Computed values

Within spin-polarised G₀W₀@HSE06, NiGeO3 in #148 is found to have an E(lowest unoccupied d) − E_CBM (G₀W₀/HSE06) of 0.97 eV.